Computed values

Calculations on CoNi3Pd in P2_1/m, #11 with DFT (r2SCAN) yield a bulk resistivity times mean free path along the axis where the product is largest of 12.0 ×10⁻¹⁶ Ω m² and a spin polarization of the current of 66 %.
Calculations on LaScP in P4/nmm, #129 with DFT (r2SCAN) yield a bulk resistivity times mean free path along the axis where the product is largest of 49.8 ×10⁻¹⁶ Ω m² and a spin polarization of the current of 55 %.
With DFT (r2SCAN), we obtain for BaPt2Al3 in Cmcm, #63 a bulk resistivity times mean free path along the axis where the product is largest of 40.7 ×10⁻¹⁶ Ω m².
Calculations on Y3SeS2 in Immm, #71 with DFT (r2SCAN) yield a bulk resistivity times mean free path along the axis where the product is largest of 18.9 ×10⁻¹⁶ Ω m².
Calculations on Mg8CoAg2 in Immm, #71 with DFT (r2SCAN) yield a bulk resistivity times mean free path along the axis where the product is largest of 24.7 ×10⁻¹⁶ Ω m².
With r²SCAN+rVV10, we obtain for BaIn2Bi in Cmcm, #63 a bulk resistivity times mean free path along the axis where the product is largest of 31.9 ×10⁻¹⁶ Ω m².
Calculations on Zr4TiBi in C2/c with DFT (r2SCAN) yield a bulk resistivity times mean free path along the axis where the product is largest of 44.3 ×10⁻¹⁶ Ω m².
With DFT (r2SCAN), we obtain for Sc8Ga2Si in C2/m, #12 a bulk resistivity times mean free path along the axis where the product is largest of 45.5 ×10⁻¹⁶ Ω m² and a spin polarization of the current of -13 %.